First-principles data

Calculations on rhombohedral Pd3Ni3Ag2AuSn6 (R3) (-2% biaxial strain in the (10-10) plane) with r²SCAN+SOC yield a density of states within about 0.4 eV of the Fermi energy of 0.333 states/eV per atom.
Calculations on a nitrogen atom occupying an oxygen lattice site adjacent to an oxygen vacancy (NO–VO) in cubic Sc2O3 with HSE06 (remark: N_O–v_O(+6) may not be converged) yield a (6+/4+) CTL above the VBM of 0.80 eV and a (6+/4+) CTL below the CBM of 4.89 eV.
With r²SCAN+rVV10, we obtain for monoclinic Cs3RbAg2P2 (Pm) a first-neighbor distance r(Ag–P) of 2.44 angstrom, a first-neighbor distance r(Rb–P) of 3.57 angstrom, a first-neighbor distance r(Cs–P) of 3.59 angstrom and a first-neighbor distance r(Cs–Rb) of 3.64 angstrom.
With HSE06, we obtain for monoclinic GaSbF6 (C2/m) a high-frequency dielectric constant ε_∞ of 2.48, a real part of the refractive index of 1.58, a birefringence of 0.012, an electronic zero-frequency reflectivity R(0) of 0.050 and an electronic polarizability of 9.75 Å³ per formula unit.
Calculations on TiMnRhGe (F-43m) with r²SCAN shifted to the HSE06 gap yield a direct optical absorption coefficient α at λ = 589 nm of 11 per μm and an ideal solar cell efficiency for a 0.5 μm thick absorber with direct absorption only of 18.6 %.
Calculations on a neutral oxygen vacancy (VO) (site 1 of 3) in orthorhombic Mg2ZnO3 (Ama2) (24-atom cell) with r2SCAN yield an avg. 1NN radial relaxation around the defect (+ outward, − inward) of -0.096 angstrom and a maximum atomic displacement in the host lattice of 0.310 angstrom.
Calculations on alpha-quartz-type GaAsO4 (P3121) with LAK, Reuss's bound, as under hydrostatic pressure yield a bulk modulus of 37 GPa.
With r2SCAN, we obtain for LaRh2GeBi (P4/nmm) an imaginary part of the dielectric constant due to interband transitions at 0.5 eV of 72, an imaginary part of the dielectric constant due to interband transitions at 0.75 eV of 42, an imaginary part of the dielectric constant due to interband transitions at 1 eV of 32, an imaginary part of the dielectric constant due to interband transitions at 1.25 eV of 21, an imaginary part of the dielectric constant due to interband transitions at 1.5 eV of 16 and an imaginary part of the dielectric constant due to interband transitions at 2 eV of 12.
Calculations on holes in Ba2AuAs (Fm-3m) with HSE06 with spin–orbit coupling yield a maximum S²σ/τ at 300 K for abs(S) ≥ 100 μV/K of 23 ×10¹⁰ W/(m K² s).
With r2SCAN, we obtain for orthorhombic Y3ReO7 (C2221) a maximum spin moment within an atomic sphere of 0.83 μB, a mean spin-splitting energy over the uppermost 1 eV of the occupied bands of 0.012 eV, an average spin splitting in the lowest 1 eV of unoccupied states of 0.003 eV and a stabilization energy of the best altermagnetic state over the best competing magnetic state of 1.5 meV per magnetic atom.
Calculations on rhombohedral Sr3Ni7B2 (R-3m) with r2SCAN yield a G-modulus of 46.1 GPa, a Young's modulus (Y) of 119 GPa, a Poisson ratio of 0.29, a density of 6.68 g/cc, a bulk modulus under hydrostatic loading of 96.4 GPa and a universal anisotropy index (5G_V/G_R + K_V/K_R − 6) of 0.21.
Calculations on MoSe2 on PtTeS with r²SCAN+rVV10 with HSE06 band edges yield a conduction-band offset (MoSe2 minus PtTeS) of 1.26 eV.